We ran HISS on Ba<sub>2</sub>Mg<sub>3</sub>Al [R-3m, #166] (remark: without LO-TO splitting) and found that its highest Γ-point phonon frequency is 222 cm^-1.
We ran r2SCAN+rVV10 on PbS<sub>3</sub> [P2<sub>1</sub>/m, #11] (remark: without LO-TO splitting) and found that its highest Γ-point phonon frequency is 712 cm^-1.